Task: estimate the r2SCAN result for a random alloy of Lu0.5Bi0.5VO4 (I41/amd).
Answer: alloy mixing energy E_mix 7.9 meV/atom, solid-solution interaction parameter W 0.188 eV per shared site, density ρ 6.28 g/cm^3 and departure of the cell volume from Vegard's law (positive if larger) 0.0 %

Task: estimate the r²SCAN+U result for a random alloy of GdV0.375Al0.625O3 (Pnma).
Answer: alloy mixing energy E_mix 10.7 meV/atom, solid-solution interaction parameter W 0.229 eV per shared site, spin magnetisation per atom 1.25 μ_B/atom, density ρ 7.40 g/cm^3 and departure of the cell volume from Vegard's law (positive if larger) 0.2 %

Task: estimate the r²SCAN+U result for a randomly mixed alloy of GdₓCa₁₋ₓTiO₃ (x = 0.75) (Pnma).
Answer: alloy mixing energy E_mix 1.1 meV/atom, solid-solution interaction parameter W 0.030 eV per shared site, spin magnetisation per atom 0.90 μ_B/atom, density ρ 6.35 g/cm^3 and departure of the cell volume from Vegard's law (positive if larger) 0.2 %

Q: What does r2SCAN give for a randomly mixed alloy of CoₓSc₁₋ₓPt₃ (x = 0.5) (Pm3̄m)?
A: The alloy mixing energy E_mix is 22.7 meV/atom, the solid-solution interaction parameter W is 0.364 eV per shared site, the spin magnetisation per atom is 0.39 μ_B/atom, the density ρ is 17.45 g/cm^3 and the departure of the cell volume from Vegard's law (positive if larger) is 0.3 %.

Q: What does r2SCAN give for a randomly mixed alloy of CuWₓMo₁₋ₓO₄ (x = 0.5) (P1̄)?
A: The alloy mixing energy E_mix is 0.6 meV/atom, the solid-solution interaction parameter W is 0.015 eV per shared site, the spin magnetisation per atom is 0.00 μ_B/atom, the density ρ is 6.66 g/cm^3 and the departure of the cell volume from Vegard's law (positive if larger) is -0.1 %.

Q: What does r2SCAN give for a randomly mixed alloy of ZnₓCd₁₋ₓTiO₃ (x = 0.5) (R3̄)?
A: The alloy mixing energy E_mix is 14.5 meV/atom, the solid-solution interaction parameter W is 0.291 eV per shared site, the density ρ is 5.55 g/cm^3 and the departure of the cell volume from Vegard's law (positive if larger) is 0.2 %.

Task: estimate the r2SCAN result for a random alloy of Cu2MgSiSe3S (Pmn21).
Answer: alloy mixing energy E_mix 5.1 meV/atom, solid-solution interaction parameter W 0.055 eV per shared site, density ρ 4.42 g/cm^3 and departure of the cell volume from Vegard's law (positive if larger) -0.1 %

Task: estimate the r2SCAN result for a randomly mixed alloy of AlₓGa₁₋ₓN (x = 0.5) (P6₃mc).
Answer: alloy mixing energy E_mix 4.2 meV/atom, solid-solution interaction parameter W 0.033 eV per shared site, density ρ 4.76 g/cm^3 and departure of the cell volume from Vegard's law (positive if larger) 0.1 %

Q: What does r2SCAN give for a random alloy of HfN0.733C0.267 (Fm-3m)?
A: The alloy mixing energy E_mix is -51.2 meV/atom, the solid-solution interaction parameter W is -0.524 eV per shared site, the density ρ is 13.46 g/cm^3 and the departure of the cell volume from Vegard's law (positive if larger) is 0.1 %.

Task: estimate the r2SCAN result for a randomly mixed alloy of MgₓTb₁₋ₓS (x = 0.5) (Fm3̄m).
Answer: alloy mixing energy E_mix 83.8 meV/atom, solid-solution interaction parameter W 0.671 eV per shared site, density ρ 5.21 g/cm^3 and departure of the cell volume from Vegard's law (positive if larger) 1.8 %

Task: estimate the r²SCAN+rVV10 result for a random alloy of Bi1.5Cr0.5Te3 (R-3m).
Answer: alloy mixing energy E_mix 17.6 meV/atom, solid-solution interaction parameter W 0.235 eV per shared site, spin magnetisation per atom 0.30 μ_B/atom, density ρ 7.29 g/cm^3 and departure of the cell volume from Vegard's law (positive if larger) 1.5 %

Q: What does r2SCAN give for a randomly mixed alloy of BiₓEu₁₋ₓVO₄ (x = 0.5) (I4₁/amd)?
A: The alloy mixing energy E_mix is 0.7 meV/atom, the solid-solution interaction parameter W is 0.017 eV per shared site, the spin magnetisation per atom is 0.50 μ_B/atom, the density ρ is 5.79 g/cm^3 and the departure of the cell volume from Vegard's law (positive if larger) is 0.0 %.

Task: estimate the r²SCAN+rVV10 result for a randomly mixed alloy of InₓAl₁₋ₓP (x = 0.492) (F4̄3m).
Answer: alloy mixing energy E_mix 10.4 meV/atom, solid-solution interaction parameter W 0.084 eV per shared site, density ρ 3.70 g/cm^3 and departure of the cell volume from Vegard's law (positive if larger) -0.5 %

Task: estimate the r²SCAN+U result for a randomly mixed alloy of BaNiₓCo₁₋ₓO₃ (x = 0.5) (P6₃/mmc).
Answer: alloy mixing energy E_mix 0.3 meV/atom, solid-solution interaction parameter W 0.006 eV per shared site, spin magnetisation per atom 0.10 μ_B/atom, density ρ 6.10 g/cm^3 and departure of the cell volume from Vegard's law (positive if larger) 0.5 %

Q: What does r²SCAN+U give for a random alloy of GdTi0.25Mn0.75O3 (Pnma)?
A: The alloy mixing energy E_mix is -40.6 meV/atom, the solid-solution interaction parameter W is -1.083 eV per shared site, the spin magnetisation per atom is 0.75 μ_B/atom, the density ρ is 7.29 g/cm^3 and the departure of the cell volume from Vegard's law (positive if larger) is 0.6 %.

Task: estimate the r2SCAN result for a randomly mixed alloy of La₃Ta₀.₂Sb₀.₈O₇ (Cmcm).
Answer: alloy mixing energy E_mix -0.3 meV/atom, solid-solution interaction parameter W -0.017 eV per shared site, density ρ 6.65 g/cm^3 and departure of the cell volume from Vegard's law (positive if larger) 0.0 %